Computed values

rock-salt CaO (Fm-3m) by DFT-PBEsol -> hole mass (harmonic mean over directions) 0.818 m_e, shear modulus (Hill average) 80.17 GPa, Young's modulus (Hill average) 195.4 GPa, elastic constant C11 229.9 GPa, elastic constant C12 58.75 GPa [experiment: shear modulus 81 GPa (rock salt, 298 K, Hill average of single-crystal constants, ultrasonic pulse), Young's modulus 181 GPa (polycrystal, 273 K), C11 224 GPa (lime, single crystal, 298 K), C12 62 GPa]
In1 N1 P1 Sc1 (P3m1) by DFT-PBE -> hole mass (harmonic mean over directions) 0.325 m_e, shear modulus (Hill average) 30.24 GPa, Young's modulus (Hill average) 81.27 GPa, elastic constant C11 141.8 GPa, elastic constant C12 72.05 GPa
Pb2 S1 Se1 (P3m1) by DFT (r2SCAN) (remark: doubtful) -> hole mass (harmonic mean over directions) 0.341 m_e
YSc2In3N6 (C2/m) by PW91 (remark: doubtful) -> hole mass (harmonic mean over directions) 0.667 m_e
Al3 As1 Sb2 (P3m1) by DFT-PBE -> hole mass (harmonic mean over directions) 0.185 m_e
InGa3As4 (P3m1) by DFT (r2SCAN) -> hole mass (harmonic mean over directions) 0.097 m_e
Hg1 S2 Zn1 (P3m1) by PBE+D3(BJ) -> hole mass (harmonic mean over directions) 0.218 m_e
Al4P3As (Amm2) by DFT (LDA) -> hole mass (harmonic mean over directions) 0.301 m_e, shear modulus (Hill average) 45.41 GPa, Young's modulus (Hill average) 115.8 GPa, Poisson's ratio (Hill average) 0.275, Vickers hardness (empirical estimate) 6.856 GPa